DFT results

ordered GeSe₀.₈₇₅S₀.₁₂₅ (P1̄, No. 2), substitutional F on the Se site (F_Se), site 2i at 0.03 0.52 0.15, in the growth that favours it most | r2SCAN+rVV10 with HSE06 band edges | ΔHf (EF = E_VBM + Eg/2) 1.38 eV
olivine-type Ca₂Se₄Si, Ca vacancy (V_Ca), site 4c at 0.23 0.25 0.48, in the growth that favours it most | r2SCAN+rVV10 with HSE06 band edges | ΔHf (EF = E_VBM + Eg/2) 0.76 eV
Sb₃ScTe₆ (R3̄m, No. 166), substitutional Pm on the Sb site (Pm_Sb), in the growth that favours it most | r2SCAN+rVV10 with HSE06 band edges | ΔHf (EF = E_VBM + Eg/2) 0.43 eV
Sm2CoScO6 (P21/c), Sm on Sc's site, in the growth that favours it most | r2SCAN with HSE06 band edges (remark: further charges may be stable) | ΔHf (EF = E_VBM + Eg/2) 1.86 eV